Computed values

Task: estimate the RPBE result for half-Heusler LuPtBi in F-43m.
Answer: cell volume (12 atoms) 306.2 Å³ and volume per atom 25.52 Å³

Task: estimate the DFT-PBEsol result for Cu$_{2}$InGaTe$_{4}$ in Pmm2.
Answer: unit cell volume 225.1 Å³, number of formula units Z 1 and volume per atom 28.14 Å³